Simulation summary

With r2SCAN meta-GGA, we obtain for ZrMn2GaGe in I4mm a lead of parallel spins over the best other order of -36 meV per magnetic atom.
Calculations on orthorhombic Y2NbS5 in Pnma, No. 62 with r²SCAN+rVV10 (remark: the magnetic order is undecided) yield a lead of parallel spins over the best other order of 8 meV per magnetic atom.